| Crystal | Space group | Functional | Remark | M<sub>tot</sub> per f.u. [μB] |
|---|---|---|---|---|
| CoGa<sub>2</sub>Al<sub>6</sub> | #189 | r²SCAN | - | 0.00 |
| NaOCN | #62 | r²SCAN | - | 0.00 |
| Tl<sub>3</sub>ZnF<sub>5</sub> | #215 | r²SCAN | - | 0.00 |
| NiSnS<sub>2</sub>Br<sub>2</sub> | #166 | r²SCAN+rVV10 | the magnetic order is undecided | 2.00 |
| CuMn<sub>2</sub>O<sub>4</sub> | #74 | r²SCAN | - | 0.00 |
| NaGeTaO<sub>5</sub> | #15 | GGA-PBE | - | 0.00 |
| LaMoBO<sub>6</sub> | #4 | r²SCAN | - | 0.00 |
| Ti2VPtC | P4/mmm | r²SCAN | - | 0.00 |